film of P4/nmm calcium hydride bromide (001) on F-43m boron phosphide (110)
functional: r²SCAN+rVV10
work of interfacial separation: 0.201 J/m2
minimum distance across the interface d_min: 3.52 Å
interface dipole (ID): -0.0528 eV

film of Pm-3m strontium titanate (100) on Fm-3m potassium fluoride (100)
functional: r²SCAN+rVV10
work of interfacial separation: 1.66 J/m2
minimum distance across the interface d_min: 2.12 Å
interface dipole (ID): 2.51 eV

film of R-3 zinc metagermanate (0001) on Immm cesium peroxide (010)
functional: r²SCAN+rVV10
work of interfacial separation: 0.984 J/m2
minimum distance across the interface d_min: 1.95 Å
interface dipole (ID): 1.51 eV

film of Fm-3m sodium chloride (100) on F-43m zinc sulfide (110)
functional: r²SCAN+rVV10
work of interfacial separation: 0.211 J/m2
minimum distance across the interface d_min: 2.53 Å
interface dipole (ID): -0.917 eV

film of Ia-3 lutetium oxide (110) on Ia-3 yttrium oxide (110)
functional: r²SCAN+rVV10
work of interfacial separation: 3.19 J/m2
minimum distance across the interface d_min: 2.17 Å
interface dipole (ID): 0.545 eV

film of Pnma barium hydride (001) on I-42d silver indium sulfide (101)
functional: r²SCAN+rVV10
work of interfacial separation: 0.98 J/m2
minimum distance across the interface d_min: 1.76 Å
interface dipole (ID): -2.32 eV

P6422 TaSi2(10-10) on I-42d CuGaSe2(110)
functional: r²SCAN+rVV10
remark: this method failed a lab check: work of separation
work of interfacial separation: 1.58 J/m2

Fddd TiSi2(111) on Cmce Ba5Sb4(001)
functional: r²SCAN+rVV10
remark: this method failed a lab check: work of separation
work of interfacial separation: 0.92 J/m2

film of C2/c Cu6Sn5(100) on R-3m LaSb5O12(10-14)
functional: r²SCAN+rVV10
remark: this method failed a lab check: work of separation
work of interfacial separation: 1.33 J/m2

film of I4/mmm protactinium(110) on P63mc cadmium sulfide (0001)A
functional: r²SCAN+rVV10
remark: this method failed a lab check: work of separation
work of interfacial separation: 1.52 J/m2

film of P42/mnm manganese dioxide (100) on I-42m Cu2HgSiTe4(110)
functional: r²SCAN+rVV10
work of interfacial separation: 0.72 J/m2
minimum distance across the interface d_min: 1.83 Å
interface dipole (ID): 1.92 eV

Pm-3m Ba3SnO(111) on R-3m PtCoO2(0001)
functional: r²SCAN+rVV10
work of interfacial separation: 4.11 J/m2
minimum distance across the interface d_min: 2.24 Å
V_CPD: -5.33 eV

film of P42/nmc hafnium oxide (101) on P-3m1 CaZn2As2(0001)
functional: r²SCAN+rVV10
work of interfacial separation: 0.790 J/m2
minimum distance across the interface d_min: 2.02 Å
interface dipole (ID): -0.380 eV

film of P63mc gallium nitride (10-10) on Cmc21 disilicon dinitride oxide (110)
functional: r²SCAN+rVV10
work of interfacial separation: 1.64 J/m2
minimum distance across the interface d_min: 1.83 Å
interface dipole (ID): -0.949 eV

film of P4/mcc niobium tetratelluride (110) on P42/mnm ruthenium dioxide (100)
functional: r²SCAN+rVV10
work of interfacial separation: 0.401 J/m2
minimum distance across the interface d_min: 2.08 Å
V_CPD: -1.80 eV

film of Fm-3m titanium nitride (100) on P63/mmc samarium(0001)
functional: r²SCAN+rVV10
work of interfacial separation: 2.08 J/m2
minimum distance across the interface d_min: 2.45 Å
V_CPD: -0.503 eV